[r²SCAN] Sn3Ga2 in R-3c: density of electronic states at εF = 0.54 per eV per atom
[r²SCAN] MgLa4 in I4/m: density of electronic states at εF = 1.23 per eV per atom
[r²SCAN] VNi6Al in P4/mmm: density of electronic states at εF = 0.15 per eV per atom
[r²SCAN] Nb2WCr in P4/mmm: density of electronic states at εF = 0.74 per eV per atom
[r²SCAN] NiCo2Ge2 in Pmma: density of electronic states at εF = 0.46 per eV per atom
[r²SCAN] NiYSi in P-6m2: density of electronic states at εF = 0.87 per eV per atom
[r²SCAN] Y8Mg in Fmmm: density of electronic states at εF = 0.91 per eV per atom
[r²SCAN] Ir6YSi4 in P-6m2: density of electronic states at εF = 0.27 per eV per atom
[r²SCAN] YRuRhP2 in I-4m2: density of electronic states at εF = 0.36 per eV per atom
[r²SCAN] AgPt9Zr2 in P4/mmm: density of electronic states at εF = 0.70 per eV per atom
[r²SCAN] Sc12NiIn3 in P4/mmm: density of electronic states at εF = 0.82 per eV per atom
[r²SCAN] AgPd2Sr4 in Cm: density of electronic states at εF = 0.38 per eV per atom
[r²SCAN] La2Rh4CuGa3 in P-4m2: density of electronic states at εF = 0.46 per eV per atom
[r²SCAN+rVV10] Ag6BaCl12 in R-3: density of electronic states at εF = 0.65 per eV per atom
[r²SCAN] Pt4CaSr in F-43m: density of electronic states at εF = 0.69 per eV per atom
[r²SCAN] Cr3Mo3B4 in Amm2: density of electronic states at εF = 0.50 per eV per atom
[r²SCAN] Ga3NiCa3Ge2 in P-62m: density of electronic states at εF = 0.27 per eV per atom
[r²SCAN] AlPt2Pd5 in Pbam: density of electronic states at εF = 1.10 per eV per atom
[r²SCAN] ScCuGa5 in P4/mmm: density of electronic states at εF = 0.35 per eV per atom
[r²SCAN] Ga2CoV in P4/mmm: density of electronic states at εF = 0.41 per eV per atom
[r²SCAN+rVV10] TaMn2Se6 in C2/m: density of electronic states at εF = 0.35 per eV per atom
[r²SCAN] PdCo2 in I4/mmm: density of electronic states at εF = 0.67 per eV per atom
[r²SCAN] AgIrHf4 in P4/mmm: density of electronic states at εF = 0.51 per eV per atom
[r²SCAN] Ba2Pd4Ge3As in P-4m2: density of electronic states at εF = 0.48 per eV per atom
[r²SCAN+rVV10] Te3Se in Pmmn: density of electronic states at εF = 0.24 per eV per atom
[r²SCAN] Ga2Ni4La2Ba in C2/m: density of electronic states at εF = 0.69 per eV per atom
[r²SCAN+rVV10] CaEuAu2Bi2 in P3m1: density of electronic states at εF = 0.070 per eV per atom
[r²SCAN] Re7B3 in P6_3mc: density of electronic states at εF = 0.47 per eV per atom
[r²SCAN] In4Pd2LaNa in Amm2: density of electronic states at εF = 0.37 per eV per atom
[r²SCAN] Mo2NbTi in Fm-3m: density of electronic states at εF = 1.13 per eV per atom
[r²SCAN] ScRh6SiAs3 in P-6m2: density of electronic states at εF = 0.50 per eV per atom
[r²SCAN] BaAgAu2In in I-4m2: density of electronic states at εF = 0.35 per eV per atom